Calculated properties

| crystal | space group | method | absorption of a small sphere in water (400 to 700 nm) [μm²/μm³] | absorption of a small sphere in water (700 to 1350 nm) [μm²/μm³] |
|---|---|---|---|---|
| Pt2Pd3Ba | P6/mmm | r²SCAN | 16 | 4.3 |
| Zr2Rh5In | Pbam | r²SCAN | 7.9 | 4.0 |
| Ga2MnMg | P4/mmm | r²SCAN | 11 | 3.3 |
| Al3Cu | Pnma | r²SCAN | 5.6 | 1.9 |
| Ca3Mg9Pd2 | Immm | r²SCAN | 32 | 2.5 |
| Sn2BiS4 | R-3m | r2SCAN+rVV10 | 8.9 | 4.3 |
| Sn2Sr2N | P21/m | r2SCAN+rVV10 | 12 | 4.1 |
| CsCl-type IrYb | - | r²SCAN | 27 | 4.6 |
| AuCuCa3 | C2/m | r²SCAN | 53 | 5.1 |
| PdZrGe | Pnma | r²SCAN | 13 | 3.5 |
| Cu3Pt | I4/mmm | r²SCAN | 19 | 3.9 |
| Ga6La5Ca | Cmmm | r²SCAN | 16 | 3.6 |
| LiLaSn2 | Cmcm | r²SCAN | 14 | 5.5 |
| Au6AgGe | P4/mmm | r²SCAN | 20 | 3.2 |
| RhHfSi | Pnma | r²SCAN | 13 | 3.9 |
| B2 ScCd | Pm-3m | r²SCAN | 21 | 6.3 |
| Sr2Pt4AuSn3 | P-4m2 | r²SCAN | 27 | 6.1 |
| Au6MgGe | P4/mmm | r²SCAN | 20 | 3.0 |
| Pd4Ba3As4 | C2/m | r²SCAN | 20 | 9.3 |
| SrAu4Sn | F-43m | r²SCAN | 16 | 6.0 |
| Au5Ag3 | Cmmm | r²SCAN | 35 | 0.82 |
| Ga5Pt3Ba | Cmcm | r²SCAN | 23 | 4.4 |
| GdPuMn2As2O2 | P4mm | r²SCAN | 8.8 | 2.4 |
| SrZn2GaGe | Imm2 | r²SCAN | 10 | 6.6 |